Simulation summary

Task: estimate the r2SCAN result for AsSSm (Pnma).
Answer: unit-cell volume 262.8 Å³ and number of formula units Z 4

Task: estimate the r2SCAN result for VW2Mo (Fm-3m).
Answer: cell volume (Z = 4) 241.8 Å³

Q: What does PBEsol give for Ni2Si (Pnma)?
A: The unit cell volume (12 atoms) is 127.4 Å³.

Task: estimate the r2SCAN result for Cu3Sb(PO4)4 (Pm).
Answer: volume of the conventional unit cell 271.2 Å³, number of atoms in the cell 24 and volume per atom 11.30 Å³

Q: What does PET-MAD-S 1.6 (machine-learned potential) give for antifluorite dilithium selenide (Fm-3m)?
A: The cell volume (Z = 4) is 214.4 Å³ and the volume per atom is 17.86 Å³.

Task: estimate the r2SCAN+rVV10 result for Cu3Na3P2 (P-3m1).
Answer: cell volume V (Z = 1) 174.3 Å³

Task: estimate the HSE06 result for CuNi9O10 (P-1).
Answer: cell volume 182.8 Å³ and number of formula units Z 1

Q: What does SevenNet-0 (machine-learned potential) give for Pd2Pt6In (Imm2)?
A: The volume of the conventional unit cell is 290.6 Å³ and the number of formula units Z is 2.

Q: What does r2SCAN+D3(BJ) give for β-As2Te3 (R-3m)?
A: The conventional cell volume (hexagonal axes, Z = 3) is 420.6 Å³.

Q: What does r2SCAN+rVV10 give for NiRu2Y3 (P4/mmm)?
A: The unit cell volume (6 atoms) is 115.0 Å³.

Q: What does rVV10 give for W4Se6TeS (P1)?
A: The unit cell volume (12 atoms) is 271.9 Å³ and the volume per atom is 22.66 Å³.

Q: What does r2SCAN give for MgSc2HfS6 (R3)?
A: The unit cell volume (hexagonal axes, 30 atoms) is 630.6 Å³.

Task: estimate the PBE result for iron(II) orthogermanate (Fd-3m).
Answer: unit-cell volume (Z = 8) 604.2 Å³ and volume per atom 10.79 Å³

Task: estimate the PBEsol result for InOPS3 (P1).
Answer: conventional cell volume (Z = 1) 135.3 Å³

Task: estimate the r2SCAN+rVV10 result for CFeSe2Ta (P3m1).
Answer: conventional cell volume (5 atoms) 78.32 Å³ and volume per atom 15.66 Å³

Task: estimate the MACE-MPA-0 (machine-learned potential) result for Mg2NbO6Sc (C2/m).
Answer: unit cell volume 232.1 Å³ and number of atoms in the cell 20